DFT results

hexagonal close-packed Ir; vdW-DF-C09 (remark: doubtful: it includes the strain energy of another functional's geometry); energy relative to the fcc structure: 76.21 meV/atom